Calculated properties

CdZn4Se5 (space group I-4m2) by r²SCAN → ∂E<sub>g</sub>/∂p 57.8 meV/GPa, theoretical hydrostatic deformation potential of the gap (dE_g/dlnV) -3.60 eV, theoretical derivative of the smallest direct gap with respect to ln V -3.60 eV, bulk modulus of elasticity 62.2 GPa
CdS (space group R3m, rhombohedral) by r2SCAN+rVV10 → energy above the convex hull 0.0 meV atom⁻¹, cohesive energy (E<sub>coh</sub>) 2.99 eV per atom, D<sub>calc</sub> 4.79 g/cm^3; vs experiment: CdS (P63mc): cohesive energy 132 kcal/mol, or 2.86 eV per atom; CdS (greenockite, P63mc): density 4.8 g/cm³ (specific gravity of mineral)
Y4SnSe2S (space group Imma) by HSE06 → theoretical band-gap energy (incl. SOC) 0.00 eV
dolomite-type SrSn(BO3)2 (space group R-3) by r²SCAN → D<sub>calc</sub> 4.51 g/cm^3, energy relative to competing phases -17 meV atom⁻¹, cohesive energy (E<sub>coh</sub>) 6.07 eV per atom
NbAs (space group P63/mmc) by r²SCAN → PDOS(E<sub>F</sub>) of niobium 4d orbitals per eV per atom of Nb 0.80, PDOS(E<sub>F</sub>) of arsenic 4s orbitals per eV per atom of As 0.005, PDOS(E<sub>F</sub>) of arsenic 4p orbitals per eV per atom of As 0.067
Pt2RhGa (space group P4/mmm) by r²SCAN → wavelength of the reflectance dip 650 nm, reflectance R(λ<sub>dip</sub>) 54 %
In<sub>4</sub>IrRhBa<sub>2</sub> (space group Amm2, orthorhombic) by r²SCAN → 5p-projected electron count per Ba site in the occupied bands 5.9, band center ε_5p − E<sub>F</sub> of occupied Ba states -13.64 eV, 4d-projected electron count per Rh site in the occupied bands 8.6, band center ε_4d − E<sub>F</sub> of occupied Rh states -1.91 eV, 5d-projected electron count per Ir site in the occupied bands 8.3, band center ε_5d − E<sub>F</sub> of occupied Ir states -2.04 eV
SnCuLa<sub>3</sub>Se<sub>7</sub> (space group P6<sub>3</sub>, hexagonal) by r²SCAN → per-axis u<sub>rms</sub> of La at T = 0 K 3.8 pm, per-axis u<sub>rms</sub> of La at room temperature 9.5 pm
half-Heusler RuZrTe, at 300 K by r²SCAN → median mean free path of heat-carrying phonons 54 nm, median phonon group velocity (heat-carrying modes) 2.7 km s⁻¹, median phonon scattering time for heat-carrying modes 15 ps
Zn<sub>2</sub>Ir<sub>2</sub>La (space group P4/mmm, tetragonal) by r²SCAN → spectral width of the indefinite-permittivity range 0.00 eV, mean imaginary part of the interband dielectric function from 800 to 2500 nm 32
Co<sub>5</sub>FeZr<sub>6</sub> (space group Cmmm, orthorhombic) by PBEsol → lowest zone-center optical phonon frequency (negative if imaginary) 91.54 cm⁻¹
In<sub>2</sub>S<sub>5</sub> (space group C2/c, monoclinic) by HSE06 → theoretical direct band gap 1.92 eV, theoretical band-gap energy (incl. SOC) 1.92 eV
RhCdBi<sub>2</sub>O<sub>6</sub> (space group R3, rhombohedral) by HSE06 → theoretical direct band gap 0.21 eV
antiperovskite InLa<sub>3</sub>C by r²SCAN → Bader partial charge averaged over La sites 1.33 e, Bader partial charge averaged over In sites -1.98 e, Bader partial charge averaged over C sites -2.00 e
Pt<sub>2</sub>IrMg<sub>3</sub>La<sub>3</sub> (space group P-62m, hexagonal) by r²SCAN → PDOS(E<sub>F</sub>) of lanthanum 5d orbitals per eV per atom of La 1.05, PDOS(E<sub>F</sub>) of lanthanum 4f orbitals per eV per atom of La 0.12, PDOS(E<sub>F</sub>) of iridium 5d orbitals per eV per atom of Ir 0.35, PDOS(E<sub>F</sub>) of platinum 5d orbitals per eV per atom of Pt 0.13
ordered Cd<sub>0.25</sub>Zn<sub>0.75</sub>Se (space group Amm2, orthorhombic) by r2SCAN and r2SCAN+rVV10 → largest component of the Pockels tensor 3.19 pm/V, largest product of the cubed refractive index and the Pockels coefficient 52.5 pm/V, maximum n³r/ε with ε along the applied field 5.48 pm/V